With MACE-MPA-0 (machine-learned potential), we obtain for tetragonal HfZr₂NbO₈ (P4̄m2) a unit cell volume of 136.9 Å³ and a number of atoms in the cell of 12.

With r²SCAN, we obtain for orthorhombic SrPdAl (Pbcm) a unit cell volume of 277.2 Å³ and a number of atoms in the cell of 12.